{"formula": "rhombohedral Sr₂SI₂", "sg": "No. 166", "xc": "vdW-DF3-opt2", "min. optical phonon freq. at Γ (imag. as negative) [cm⁻¹]": 47.11}
{"formula": "hexagonal LaC₈", "sg": "No. 191", "xc": "DFT-PBEsol", "min. optical phonon freq. at Γ (imag. as negative) [cm⁻¹]": 123.0}